First-principles data

BaMg2Te3 in Pmn21 by r2SCAN => unit cell volume 2688 Å³, number of formula units Z 12
MnTlSn in No. 107 by LDA => unit cell volume (6 atoms) 126.8 Å³, volume per atom 21.14 Å³
Pt3Se2S4 in P3m1 by r2SCAN+rVV10 => unit cell volume (Z = 1) 175.2 Å³, volume per atom 19.47 Å³
SnGe3O8 in No. 65 by MACE-MPA-0 (machine-learned potential) => unit cell volume 250.1 Å³, number of formula units Z 2
AgSn in No. 221 by LDA => unit cell volume 41.58 Å³, number of atoms in the cell 2, volume per atom 20.79 Å³
Bi2O3 in No. 40 by r2SCAN => unit cell volume (Z = 4) 401.4 Å³
Mo2BC in No. 63 by vdW-DF2 => unit cell volume (Z = 4) 176.2 Å³
Sc4HfCu in No. 123 by vdW-DF2 => unit cell volume 135.0 Å³, number of atoms in the cell 6, volume per atom 22.50 Å³